Computed values

RbGdTe2 in R-3m | M05-2X (remark: other calculations of this phase find no net moment) | total spin moment 7.0 μB per formula unit